DFT results

orthorhombic Ir₅Pt [Cmmm]
functional: PBEsol
conventional cell volume (12 atoms): 170.4 Å³

rhombohedral GeSn₂C₂ [R3m]
functional: rVV10
volume of the unit cell (hexagonal axes): 556.7 Å³
number of atoms in the cell: 30

orthorhombic Ti₃GeO₈ [C222]
functional: r2SCANh
unit-cell volume: 265.7 Å³
number of atoms in the cell: 24
volume per atom: 11.07 Å³

triclinic LiAg₇Cd₄Si₄Te₈Se₈ [P1]
functional: r2SCAN+rVV10
unit cell volume: 886.7 Å³
number of atoms in the cell: 32
volume per atom: 27.71 Å³